* (001)-oriented orthorhombic HfSrO$_3$ surface (Pnma, #62), top layer 2 O, then O: r2SCAN outer atoms move out from slab middle (O) -0.34 Å
* (001)-oriented monoclinic Mo$_2$As$_3$ surface (C2/m, #12), top layer MoAs, then As: r2SCAN outer atoms move out from slab middle (As) 0.11 Å, outer atoms move out from slab middle (Mo) -0.20 Å
* (110)-oriented orthorhombic Sc$_4$Se$_3$S surface (Cmmm, #65), top layer a half-occupied layer of Se, then 2 Sc: r2SCAN outer atoms move out from slab middle (Se) -0.03 Å
* (302)-oriented orthorhombic TaO$_2$ surface (Pbca, #61), top layer 0.125 O (out of TaO$_2$), then a half-occupied layer of TaO$_2$, TaO$_{1.875}$ (out of TaO$_2$) and TaO$_2$: r2SCAN outer atoms move out from slab middle (O) -0.40 Å
* TbVB4 (Pbam), (211) surface, ending in TbVB4 over TbVB4: r2SCAN outer atoms move out from slab middle (Tb) 0.10 Å, outer atoms move out from slab middle (V) -0.10 Å
* (11$\bar{2}$0)-oriented rhombohedral Ga$_2$ZnIrSc$_4$ surface (R$\bar{3}$m, #166), top layer Ga2ZnIrSc4, then Ga2ZnIrSc4: r2SCAN outer atoms move out from slab middle (Sc) 0.07 Å, outer atoms move out from slab middle (Ga) 0.38 Å, outer atoms move out from slab middle (Zn) -0.06 Å, outer atoms move out from slab middle (Ir) -0.43 Å
* InScF6 (R-3), (01-12) face, outermost layer half a layer of F, subsurface 2 F and ScIn: r2SCAN outer atoms move out from slab middle (F) -0.04 Å
* (110)-oriented D03 Mg$_3$La surface, top layer Mg3La, then Mg3La: r2SCAN outer atoms move out from slab middle (La) -0.04 Å
* (110)-oriented half-Heusler PdScSb surface, top layer PdScSb, then PdScSb: r2SCAN outer atoms move out from slab middle (Sc) -0.14 Å, outer atoms move out from slab middle (Pd) -0.16 Å, outer atoms move out from slab middle (Sb) 0.13 Å
* (001)-oriented tetragonal Ga$_4$Sb$_3$As surface (I$\bar{4}$2m, #121), top layer a half-occupied layer of Sb, then 2 Ga: r2SCAN+rVV10 outer atoms move out from slab middle (Sb) 0.11 Å
* (11$\bar{1}$)-oriented monoclinic Hg$_2$P$_3$Cl surface (C2/c, #15), top layer Hg, then Cl: r2SCAN outer atoms move out from slab middle (Hg) -0.66 Å
* (100)-oriented mullite-type Al$_2$Ga$_2$Bi$_2$O$_9$ surface, top layer Bi, then Ga: r2SCAN outer atoms move out from slab middle (Bi) -0.08 Å
* (10$\bar{1}$0)-oriented hexagonal PbCuHo surface (P6$_3$mc, #186), top layer CuPb, then 2 Ho: r2SCAN outer atoms move out from slab middle (Cu) -0.16 Å, outer atoms move out from slab middle (Pb) 0.19 Å
* DyB2C2 (P4/mbm), (001) face, outermost layer half a layer of Dy, subsurface B2C2: r2SCAN outer atoms move out from slab middle (Dy) -0.15 Å
* (110)-oriented orthorhombic NiSO$_4$ surface (Cmcm, #63), top layer O, then S and 2 O: r2SCAN+U outer atoms move out from slab middle (O) -0.02 Å
* (010)-oriented monoclinic Bi$_5$Sc$_6$Te surface (C2/m, #12), top layer Sc$_2$Bi$_2$, then Sc$_2$BiTe: r2SCAN+rVV10 outer atoms move out from slab middle (Bi) 0.25 Å, outer atoms move out from slab middle (Sc) -0.30 Å
* (10$\bar{1}$4)-oriented rhombohedral Cu$_4$BaAs$_2$ surface (R$\bar{3}$m, #166), top layer Cu, then Cu and As: r2SCAN outer atoms move out from slab middle (Cu) -0.52 Å
* (010)-oriented triclinic KSb$_2$PO$_{12}$S$_2$ surface (P$\bar{1}$, #2), top layer a half-occupied layer of O, then a half-occupied layer of O and OS: r2SCAN outer atoms move out from slab middle (O) -0.13 Å